We ran DFT-r2SCAN on Bi at infinite dilution in Zr5C4 (R-3m) and found that its bismuth heat of solution is 3.09 eV, its bismuth solution energy E_sol at saturation is 4.10 eV and its V(cell with one Bi solute) − V(pristine cell) is 20.6 Å3.